We ran HSE06 with spin–orbit coupling on Al6C3N2 (space group R-3m) and found that its Seebeck coefficient S of the undoped material at 300 K is -486 uV/K, its Seebeck coefficient S of the undoped material at 600 K is -256 uV/K and its Seebeck coefficient S of the undoped material at 900 K is -182 uV/K.

We ran r2SCAN with spin–orbit coupling on AuOF (space group R-3, no. 148) (remark: The holes are so heavy that they may hop rather than move in bands, which the calculation assumes) and found that its Seebeck coefficient S of the undoped material at 900 K is -844 uV/K.

When CuIn4SbS8 (space group R3m, no. 160) is calculated with r2SCAN with spin–orbit coupling (remark: The undoped crystal's own electrons and holes change the coefficient by 10 μV/K or more up to 10²⁰ per cm³ at 300 K, up to 10²⁰ at 600 K and up to 10²¹ at 900 K, and the second set's often at heavier doping and lower temperature too. Those values, of which some even have their sign reversed, hang on the gap, and on giving electrons and holes the same relaxation time. r2SCAN usually makes a gap too narrow. HSE06 gives these bands a gap of 0.36 eV), the Seebeck coefficient S of the undoped material at 300 K is -32 uV/K, the Seebeck coefficient S of the undoped material at 600 K is -40 uV/K and the Seebeck coefficient S of the undoped material at 900 K is -49 uV/K.

When InSiP3 (space group Pnma) is calculated with HSE06 with spin–orbit coupling, the thermopower S (undoped, c direction, 300 K) is 476 uV/K, the thermopower S (undoped, c direction, 600 K) is 272 uV/K and the thermopower S (undoped, c direction, 900 K) is 205 uV/K.